Simulation summary

r²SCAN run on Al2Au2La (space group I4/mmm, tetragonal) finished: absolute value of eQV_zz/h at the aluminum nucleus = 3.54 MHz, highest Al NQR frequency = 1.06 MHz
r2SCAN+U run on VCoMg14O16 (space group Pmmm, orthorhombic) finished: absolute value of eQV_zz/h at the vanadium nucleus = 1.04 MHz, highest V NQR frequency = 0.221 MHz
r²SCAN run on WYGe3 (space group P6_3/mmc, hexagonal) finished: absolute value of eQV_zz/h at the germanium nucleus = 25.1 MHz, highest Ge NQR frequency = 4.18 MHz
r²SCAN run on Zn2Ni5Mn2 (space group C2/m, monoclinic) finished: absolute value of eQV_zz/h at the zinc nucleus = 7.40 MHz, highest Zn NQR frequency = 2.20 MHz